When a neutral Y vacancy (VY) in Y3GaO6 (#36) (8b site (0.19, 0.39, 0.05), under Y-rich conditions) is calculated with r2SCAN meta-GGA, the formation energy before geometry optimization is 15.70 eV and the net moment change is 1 μB.
We ran HSE06 hybrid DFT on NaClO4 (sodium perchlorate) (#62) and found that its calculated VBM–CBM gap is 7.7 eV.
When Sr2Pd3Ga4Al (P-4m2) is calculated with r2SCAN meta-GGA, the size of the Al NMR quadrupolar coupling CQ is 3.42 MHz and the highest zero-field quadrupole resonance frequency of the Al nuclei is 1.03 MHz.
When NbNi2Mg (#123) is calculated with OFR2, the mean density of states in a window of roughly ±0.2 eV centred on EF is 0.687 states/eV per atom and the mean carrier speed at the Fermi energy is 3.363 10⁵ m/s.